DFT results

- B4 MgSe: HSE (remark: doubtful: it includes the strain energy of another functional's geometry) energy relative to the zinc blende structure -5.92 meV/atom